1. C14 Laves phase Os₂Dy(10-11) slab, terminated by DyOs over Dy: r2SCAN work function 3.00 eV
2. BaGe in Cmcm, (001) surface, ending in half a plane of BaGe over BaGe: r2SCAN work function 2.49 eV